Calculated properties

AcHBrCl (R3m, rhombohedral); r²SCAN+rVV10; E_exf per unit area 11.5 meV/Å²; E_exfoliation 45 meV/atom; electrostatic potential step across the monolayer 0.19 eV
GdZnGa (P63/mmc, hexagonal); r²SCAN; volume 20.4 A^3/atom
SnSb2Te4 (Cmcm, orthorhombic); r²SCAN+rVV10; plasmonic figure of merit −ε′/ε″ at 633 nm 0.08; solar energy absorption of an opaque layer 35 %; daylight transmittance of a 10 nm film 12 %; spectral width of the indefinite-permittivity range 0.00 eV; average interband dielectric loss factor ε″ over the 800–2500 nm band 39
ScFe (Pmc21, orthorhombic); r²SCAN (remark: the magnetic order is undecided); net magnetization 0.81 μB per atom